Calculated properties

Task: estimate the DFT (r2SCAN) result for Co₃ZnN (space group Pm3̄m).
Answer: cell volume V 51.45 Å³ and number of formula units Z 1

Task: estimate the PET-OMat-S (machine-learned potential) result for YSc₃InN₅ (space group R3m).
Answer: cell volume V (hexagonal axes, Z = 3) 373.4 Å³

Task: estimate the DFT (PBEsol) result for NbMo (space group P2/m).
Answer: cell volume V (Z = 3) 97.66 Å³ and volume per atom 16.28 Å³

Q: What does SevenNet-0 (machine-learned potential) give for MgAg₂TeSe₄ (space group Imma)?
A: The cell volume V (Z = 4) is 740.9 Å³.

Task: estimate the hybrid DFT (HSE06) result for LiAg₂₄Ca₇F₄₈ (space group Cm).
Answer: cell volume V 2618 Å³ and number of atoms in the cell 160

Q: What does DFT (r2SCAN) give for Cr2Co2C (space group R-3m)?
A: The cell volume V (hexagonal axes, Z = 3) is 158.2 Å³.

Q: What does DFT (r2SCAN) give for zinc pyroarsenate (space group C2/m)?
A: The cell volume V (22 atoms) is 261.8 Å³.

Q: What does optB88-vdW give for CeCoIn₅ (space group P4/mmm)?
A: The cell volume V (Z = 1) is 162.5 Å³.

Q: What does PET-OMat-S (machine-learned potential) give for MnAl₃ (space group Pm3̄m)?
A: The cell volume V (4 atoms) is 57.88 Å³.

Q: What does DFT (r2SCAN) give for BaCuSeF (space group P4/nmm)?
A: The cell volume V is 163.4 Å³ and the number of atoms in the cell is 8.

Q: What does DFT (PBEsol) give for Ba₄PoTe₃ (space group Pm3̄m)?
A: The cell volume V is 339.5 Å³, the number of formula units Z is 1 and the volume per atom is 42.44 Å³.

Task: estimate the DFT (r2SCAN) result for Sm₂MoSiO₈ (space group I4̄).
Answer: cell volume V 294.5 Å³ and number of atoms in the cell 24

Task: estimate the rVV10 result for PtTeSe (space group P2/m).
Answer: cell volume V 146.0 Å³, number of formula units Z 2 and volume per atom 24.33 Å³

Task: estimate the DFT (PBEsol) result for InGaAlTe₄ (space group I4̄).
Answer: cell volume V (Z = 2) 451.9 Å³

Task: estimate the DFT (r2SCAN) result for Zr₄Ti₄SiGe₃ (space group I4mm).
Answer: cell volume V 432.1 Å³ and number of formula units Z 2

Task: estimate the r2SCAN+rVV10 result for antifluorite beryllium carbide.
Answer: cell volume V (Z = 4) 80.52 Å³

Task: estimate the DFT (r2SCAN) result for Re₃MnRu (space group C2/m).
Answer: cell volume V (Z = 4) 283.8 Å³ and volume per atom 14.19 Å³

Task: estimate the DFT (r2SCAN) result for Cd₄SnGe₃N₈ (space group P1).
Answer: cell volume V 219.5 Å³ and number of atoms in the cell 16

Q: What does PET-OMAD-S (machine-learned potential) give for Hg₃ZnSe₂Te₂ (space group Pmm2)?
A: The cell volume V is 239.1 Å³ and the number of formula units Z is 1.

Q: What does DFT (r2SCAN) give for MgRhCuAu (space group Pmmm)?
A: The cell volume V (4 atoms) is 58.32 Å³ and the volume per atom is 14.58 Å³.

Task: estimate the DFT (r2SCAN) result for MgZn2CdS2Se2 (space group Pm).
Answer: cell volume V (8 atoms) 186.8 Å³ and volume per atom 23.34 Å³

Q: What does GFN1-xTB (tight binding) give for GaP (space group R-3m)?
A: The cell volume V (hexagonal axes) is 282.7 Å³ and the number of formula units Z is 6.

Task: estimate the DFT (PBE) result for B₃O₃N (space group R3m).
Answer: cell volume V (hexagonal axes) 138.2 Å³ and number of atoms in the cell 21

Q: What does DFT (r2SCAN) give for double perovskite Sr₂SmSbO₆?
A: The cell volume V (Z = 2) is 290.4 Å³ and the volume per atom is 14.52 Å³.

Task: estimate the PBEsol+D3(BJ) result for B2 LaHg.
Answer: cell volume V 54.12 Å³ and number of atoms in the cell 2

Task: estimate the r2SCAN-L result for Pt₃Al (space group I4/mcm).
Answer: cell volume V 241.4 Å³ and number of atoms in the cell 16

Task: estimate the DFT (r2SCAN) result for TaPbSe₂ (space group Cmcm).
Answer: cell volume V (16 atoms) 391.9 Å³

Task: estimate the DFT (r2SCAN) result for Pr₂Sc₃Si₄ (space group Pnma).
Answer: cell volume V 781.6 Å³, number of atoms in the cell 36 and volume per atom 21.71 Å³

Task: estimate the SevenNet-0 (machine-learned potential) result for LaSnSbO₆ (space group P3̄1m).
Answer: cell volume V 269.0 Å³, number of formula units Z 2 and volume per atom 14.95 Å³

Task: estimate the DFT (r2SCAN) result for Pd₁₂Cu₃Sn (space group P4/mmm).
Answer: cell volume V 233.8 Å³ and number of formula units Z 1

Q: What does CHGNet 0.3.0 (machine-learned potential) give for NiCuO₄ (space group Imma)?
A: The cell volume V is 270.6 Å³ and the number of formula units Z is 4.

Q: What does DFT (r2SCAN) give for Ca8Gd15CuO32 (space group C2/m)?
A: The cell volume V (112 atoms) is 1814 Å³ and the volume per atom is 16.20 Å³.